Simulation summary

monoclinic silver rhenium chloride Ag3ReCl7 (Cm); r²SCAN+rVV10 shifted to the HSE06 gap; refractive index for 589 nm light polarised at an angle of 3° to the a-axis 2.10; refractive index at 589 nm for light polarized at 8° to b 2.15; refractive index at 589 nm nearly normal to the ab plane 2.20
rhombohedral Ba9As4S15 (R3m); r²SCAN+rVV10; mean Bader charge on barium atoms 1.49 e; mean Bader charge on arsenic atoms 0.79 e; mean Bader charge on sulfur atoms -1.11 e
Y2WO6 (P212121); GW (G0W0@r²SCAN); calculated energy band gap 5.5 eV
tetragonal Y-Mg-Pd compound Y3MgPd2 (P4/mmm); r2SCAN meta-GGA; ε″ (interband, 3 eV) 5.2; ε″ (interband, 5 eV) 9.4
hexagonal palladium boride Pd3B (P6322), (10-11) facet, outermost layer Pd, subsurface Pd and B and, on the other side, outermost layer Pd, subsurface Pd and Pd; r2SCAN meta-GGA; mean specific surface energy 1.60 J m-2; average of the principal surface stresses (mean of both faces, tension positive) 1.4 N/m
tetragonal Ni-Ag-In compound NiAgIn4 (P4/mmm); r2SCAN meta-GGA; B0 73 GPa
hexagonal potassium manganese telluride K6MnTe4 (P63mc), for T = 300 K; r²SCAN+rVV10; lattice heat conductivity 0.67 W m-1 K-1; lattice thermal conductivity κ_pure of isotopically pure material 0.68 W m-1 K-1; κ_lat (grain size 100 nm) 0.54 W m-1 K-1; lattice heat diffusivity 0.64 mm²/s; constant-volume volumetric heat capacity ρc_v 1.05 MJ/(m³ K); anharmonic linewidth/frequency (heat-capacity-weighted, %) 3.2
tetragonal Ag2MgSiTe4 (I-42m); r2SCAN meta-GGA; lattice thermal conductivity along the most conductive direction at 300 K (BTE, r2SCAN) 1.33 W m-1 K-1